Computed values

- Cu2Al3 with Sn on 2 of 12 Al sites: r2SCAN (remark: it fails the test of stability) relative volume of formation 1.74 %, enthalpy of formation -0.0927 eV/atom, energy relative to competing phases 0.099 eV/atom
- CuAl with Co on 2 of 10 Cu sites: r2SCAN relative volume of formation -1.70 %, enthalpy of formation -0.280 eV/atom, energy relative to competing phases 0.020 eV/atom
- compound Ni3Ga: r2SCAN relative volume of formation -12.6 %, enthalpy of formation -107.2 kJ/mol, energy relative to competing phases -14.8 kJ/mol, modulus of elasticity in tension 237 GPa, B0 203 GPa, shear modulus G 91 GPa
- PdSn3 with 4/8 substitution of Pd atoms by Pt and 12/24 substitution of Sn atoms by Sb: r2SCAN (remark: it fails the test of stability) relative volume of formation -6.20 %, enthalpy of formation -0.247 eV/atom, energy relative to competing phases 0.12 eV/atom
- NiSb2 with 2/8 substitution of Ni atoms by Cu and 3/16 substitution of Sb atoms by Ga: r2SCAN (remark: it fails the test of stability) relative volume of formation -11.0 %, enthalpy of formation -0.108 eV/atom, energy relative to competing phases 0.092 eV/atom
- compound NiSb2: r2SCAN relative volume of formation -14.0 %, enthalpy of formation -56.4 kJ/mol, energy relative to competing phases -6.6 kJ/mol, modulus of elasticity in tension 124 GPa, B0 96 GPa, shear modulus G 48 GPa
- Pd2In with 6/16 substitution of Pd atoms by Au and 4/8 substitution of In atoms by Zn: r2SCAN relative volume of formation -6.98 %, enthalpy of formation -0.437 eV/atom, energy relative to competing phases 0.0079 eV/atom
- Ag3Sn with 4/18 substitution of Ag atoms by Zn and 2/6 substitution of Sn atoms by Bi: r2SCAN (remark: it fails the test of stability) relative volume of formation -4.29 %, enthalpy of formation 0.0577 eV/atom, energy relative to competing phases 0.076 eV/atom
- Ag9In4 with 7/36 substitution of Ag atoms by Au and 6/16 substitution of In atoms by Ga: r2SCAN (remark: it fails the test of stability) relative volume of formation -5.41 %, enthalpy of formation -0.0763 eV/atom, energy relative to competing phases 0.041 eV/atom
- compound AgZn: r2SCAN relative volume of formation -2.30 %, enthalpy of formation -5.98 kJ/mol, energy relative to competing phases -0.40 kJ/mol, modulus of elasticity in tension 63.000 GPa, B0 107.6 GPa, shear modulus G 22.5 GPa
- Ag-doped Cu3Sb (Ag on 4/18 Cu sites): r2SCAN (remark: it fails the test of stability) relative volume of formation -7.13 %, enthalpy of formation 0.116 eV/atom, energy relative to competing phases 0.11 eV/atom
- Ni2Al3 with Sb on 6 of 12 Al sites: r2SCAN (remark: it fails the test of stability) relative volume of formation -7.59 %, enthalpy of formation -0.321 eV/atom, energy relative to competing phases 0.15 eV/atom
- Sb-doped Cu3Sn (Sb on 5/10 Sn sites): r2SCAN relative volume of formation -10.7 %, enthalpy of formation 0.0466 eV/atom, energy relative to competing phases 0.060 eV/atom
- Cu7In3 with Ni on 6 of 28 Cu sites and Ga on 2 of 12 In sites: r2SCAN relative volume of formation -10.2 %, enthalpy of formation -0.0793 eV/atom, energy relative to competing phases 0.031 eV/atom
- AuAl with 1/12 substitution of Au atoms by Ag and 4/12 substitution of Al atoms by Zn: r2SCAN relative volume of formation 3.29 %, enthalpy of formation -0.333 eV/atom, energy relative to competing phases 0.0038 eV/atom
- Zn-doped Cu2Al3 (Zn on 2/8 Cu sites): r2SCAN relative volume of formation 5.78 %, enthalpy of formation -0.0963 eV/atom, energy relative to competing phases 0.049 eV/atom
- CoSb3 with Pd on 4 of 8 Co sites and Pb on 12 of 24 Sb sites: r2SCAN (remark: it fails the test of stability) relative volume of formation -1.28 %, enthalpy of formation -0.0577 eV/atom, energy relative to competing phases 0.1012 eV/atom
- CuSn with Pb on 2 of 10 Sn sites: r2SCAN relative volume of formation -4.25 %, enthalpy of formation -0.00859 eV/atom, energy relative to competing phases 0.033 eV/atom
- Sb-doped Cu3Sn (Sb on 5/10 Sn sites): r2SCAN relative volume of formation -10.72 %, enthalpy of formation 0.0466 eV/atom, energy relative to competing phases 0.0596 eV/atom
- Ag9In4 with 7/36 substitution of Ag atoms by Cu and 3/16 substitution of In atoms by Zn: r2SCAN relative volume of formation -5.94 %, enthalpy of formation -0.0432 eV/atom, energy relative to competing phases 0.015 eV/atom
- Ag-doped Ni3Sn4 (Ag on 3/9 Ni sites): r2SCAN relative volume of formation -7.80 %, enthalpy of formation -0.135 eV/atom, energy relative to competing phases 0.031 eV/atom
- AgIn2 with 1/8 substitution of Ag atoms by Cu and 5/16 substitution of In atoms by Sn: r2SCAN relative volume of formation -3.92 %, enthalpy of formation -0.0145 eV/atom, energy relative to competing phases 0.024 eV/atom
- Zn-doped CoGa3 (Zn on 4/8 Co sites): r2SCAN (remark: it fails the test of stability) relative volume of formation -5.39 %, enthalpy of formation -0.0070 eV/atom, energy relative to competing phases 0.0903 eV/atom
- compound Ni3Ga4: r2SCAN relative volume of formation -15.85 %, enthalpy of formation -275.80 kJ/mol, energy relative to competing phases 7.56 kJ/mol, modulus of elasticity in tension 203.500 GPa, B0 154.2 GPa, shear modulus G 79.5 GPa